Simulation summary

2H delafossite YCuO2 by DFT-r2SCAN => cell volume V 122.5 Å³, number of formula units Z 2
GaInO3 in Cm by MACE-MPA-0 (machine-learned potential) => cell volume V 254.1 Å³, number of atoms in the cell 20
Hg4Ag in I4/m by DFT-r2SCAN => cell volume V 231.2 Å³, number of formula units Z 2, volume per atom 23.12 Å³
Na6WNiAs4 in I222 by r2SCAN+rVV10 => cell volume V 533.0 Å³, number of formula units Z 2, volume per atom 22.21 Å³
AgCu2O4 in P2/m by DFT-PBEsol => cell volume V (Z = 1) 84.91 Å³, volume per atom 12.13 Å³
Na2LuO2 in P-3m1 by r2SCAN+rVV10 => cell volume V (Z = 2) 166.7 Å³
H2Cd2O3 in P-3m1 by HSE06+D3 => cell volume V 77.99 Å³, number of formula units Z 1
Pt2Fe5Pd in Imm2 by SevenNet-0 (machine-learned potential) => cell volume V 218.9 Å³, number of atoms in the cell 16
B20 CoGe in P213 by DFT (LDA) => cell volume V 93.85 Å³, number of formula units Z 4, volume per atom 11.73 Å³
CsBa2Sr4Ca2H5S6 in I4/mmm by DFT-r2SCAN => cell volume V (Z = 2) 974.8 Å³, volume per atom 24.37 Å³
Nb3Fe8Zn in R3m by DFT-r2SCAN => cell volume V (hexagonal axes, Z = 3) 481.7 Å³, volume per atom 13.38 Å³
B2 AlCo in Pm-3m by PET-OMat-S (machine-learned potential) => cell volume V 23.18 Å³, number of formula units Z 1, volume per atom 11.59 Å³